Simulation summary

Within r2SCAN+rVV10, CrSb3C8N8H20F24 (P1) is found to have a unit-cell volume of 665.6 Å³ and a number of formula units Z of 1.
monoclinic Fe23 O32 (Cm) was studied in r2SCAN+U, where its conventional cell volume (Z = 2) equals 1203 Å³ and its volume per atom equals 10.94 Å³.
tetragonal barium titanium oxide was studied in r2SCAN, where its conventional cell volume equals 64.89 Å³ and its number of formula units Z equals 1.
orthorhombic Al1 B2 In1 P2 Sb2 (Pmm2) was studied in GAM, where its volume of the conventional unit cell (8 atoms) equals 162.4 Å³.
Within PBE, BaTaSe3 (P63/mmc) is found to have a unit-cell volume (10 atoms) of 268.1 Å³.
monoclinic Mn4 O8 Sr1 (P21/c) was studied in HSE06, where its unit-cell volume equals 610.0 Å³ and its number of formula units Z equals 4.
Within r2SCAN+U, monoclinic Cr1 F7 Ga1 H1 (Pc) is found to have a unit cell volume (20 atoms) of 231.6 Å³.
trigonal Mg1 O4 Zn3 (P3m1) was studied in PBE, where its cell volume equals 196.7 Å³ and its number of atoms in the cell equals 16.
Within r2SCAN, cubic Cu1 Mg1 Rh1 Zr1 (F-43m) is found to have a conventional cell volume of 260.2 Å³ and a number of atoms in the cell of 16.
Within r2SCAN+rVV10, monoclinic In(OH)3 (indium(III) hydroxide) (Cc) is found to have a conventional cell volume (Z = 4) of 239.4 Å³.
Within HSE06+D3(BJ), AuSeBr (P-1) is found to have a unit-cell volume (6 atoms) of 158.5 Å³.
Within HISS, orthorhombic Co1 Sn1 (Cmcm) is found to have a unit cell volume of 128.7 Å³ and a number of formula units Z of 4.
Within PBEsol, Sr3SSe2 (P-3m1) is found to have a conventional cell volume of 171.9 Å³ and a number of formula units Z of 1.
Within r2SCAN, Rb2IrO4 (I4/mmm) is found to have a cell volume (14 atoms) of 220.2 Å³.
rhombohedral I2 K1 Tl1 (R3m) was studied in SevenNet-l3i5 (machine-learned potential), where its volume of the conventional unit cell (hexagonal axes) equals 547.8 Å³ and its number of atoms in the cell equals 12.
Within r2SCAN+rVV10, orthorhombic As2 Cs5 Ni1 (Cmcm) is found to have a volume of the unit cell of 1291 Å³ and a number of formula units Z of 4.
Within TPSS, trigonal Ge1 Hf1 O8 Si2 (P3) is found to have a unit cell volume of 229.4 Å³ and a number of atoms in the cell of 12.
Within LDA, orthorhombic Mg1 Pb1 Pt1 (Imma) is found to have a unit cell volume (12 atoms) of 237.1 Å³.
hexagonal Ir6 Si4 Y1 (P-6m2) was studied in r2SCAN, where its unit cell volume equals 161.3 Å³ and its number of formula units Z equals 1.
tetragonal Al2 Ti1 (I41/amd) was studied in EAM (force field), where its cell volume V equals 410.2 Å³ and its number of formula units Z equals 8.
RhAuSn2 (P-3m1) was studied in r2SCAN, where its unit cell volume (Z = 1) equals 82.59 Å³.
AgCuMgSnTe4 (I-4) was studied in r2SCAN, where its volume of the conventional unit cell equals 507.9 Å³ and its number of atoms in the cell equals 16.
trigonal P1 Pt1 Sc5 (P3m1) was studied in r2SCAN, where its volume of the unit cell (Z = 1) equals 161.8 Å³ and its volume per atom equals 23.12 Å³.
Within r2SCAN+rVV10, orthorhombic Hg1 Rb1 S3 Y1 (Cmcm) is found to have a unit cell volume (24 atoms) of 637.7 Å³.